DFT results

barium digermanide (space group Pnma), T = 300 K
functional: DFT-r2SCAN
lattice thermal conductivity within one 100 nm grain (a): 0.73 W/(m K)
lattice thermal conductivity within one 100 nm grain (b): 0.92 W/(m K)
lattice thermal conductivity within one 100 nm grain (c): 0.82 W/(m K)

HfZrTa2Sn2 (space group I4mm)
functional: DFT-r2SCAN
bulk modulus: 140 GPa

PdNiIn (space group P4/nmm)
functional: DFT-r2SCAN
lowest optical phonon at the zone centre (negative if imaginary): 68.42 cm⁻¹

MgZn2S3 (space group Imm2), n-type carriers
functional: HSE06+SOC
highest power factor over relaxation time (300 K): 1.9 ×10¹⁰ W/(m K² s)
highest power factor over relaxation time (600 K): 5.3 ×10¹⁰ W/(m K² s)
highest power factor over relaxation time (900 K): 9.6 ×10¹⁰ W/(m K² s)

CaCo(BO3)2 (space group R-3)
functional: DFT-r2SCAN
density: 3.68 g/cm³
cohesive energy: 5.91 eV/atom

CaMnOSe (space group Cmc21)
functional: DFT-r2SCAN
mean spins with what they induce (Mn): 5 μB

pyroxmangite (manganese(II) metasilicate) (space group P-1), (01-1) surface
functional: r2SCAN+U
surface energy: 0.73 J/m2

Mg4SnSe2Te3 (space group R3m), under biaxial strain of -1% in the (0001) plane
functional: DFT-r2SCAN
lowest optical phonon at the zone centre (negative if imaginary): 46.67 cm⁻¹

K3MoO4 (space group Pmn2_1)
functional: DFT-HSE06
sizes of the largest moments within atomic spheres (Mo): 0.40 μB

α-Al2O3 (space group R-3c), C on O's site next to interstitial Cu
functional: DFT-HSE06
remark: a level of C_O–Cu_i may be missing
transition level above valence band (+1/0): 3.58 eV
transition level below conduction band (+1/0): 4.53 eV
transition level above valence band (0/-1): 4.99 eV
transition level below conduction band (0/-1): 3.11 eV

LaYCo2Sn2C (space group Cm)
functional: DFT-r2SCAN
interband ε2 (3 eV): 11
interband ε2 (5 eV): 10

Zr2Ir2GeTe(112) surface (space group P-4m2)
functional: DFT-PBEsol
surface energy: 1.76 J/m2